{"formula": "ZrIrSi", "sg": "Pnma", "case": "(100) surface, 13.0 Å film", "xc": "HISS+SOC", "work function [eV]": 4.96}
{"formula": "Hf5MgN6", "sg": "C2/m, monoclinic", "case": "(10-1)-oriented surface", "xc": "DFT (r2SCAN)", "work function [eV]": 1.83}
{"formula": "Sc2Te", "case": "(100) film, about 8 Å thick", "xc": "DFT (r2SCAN)", "work function [eV]": 3.63}
{"formula": "In4ZnBa", "sg": "Cmcm, orthorhombic", "case": "(110)-oriented surface, 13.5 Å film", "xc": "HSE12s", "work function [eV]": 3.20}
{"formula": "HfRh3Ge2", "sg": "P63/mmc", "case": "(10-10) surface, 3.7 Å film", "xc": "hybrid DFT (HSE06)", "work function [eV]": 4.55}
{"formula": "ZrScN2", "sg": "P4/mmm, tetragonal", "case": "(110)-oriented surface, 4.5 Å film", "xc": "DFT (PBEsol)", "remark": "doubtful", "work function [eV]": 2.18}
{"formula": "Ru2HfY", "sg": "P4/mmm, tetragonal", "case": "(100)-oriented surface, terminated by half a plane of Ru over YHf", "xc": "DFT (r2SCAN)", "work function [eV]": 3.76}
{"formula": "Pt3TeS4Se", "case": "P dopant on a S site (site 1 of 2) in a sheet, 1 in 16", "xc": "DFT (r2SCAN)", "remark": "doubtful", "work function [eV]": 5.15}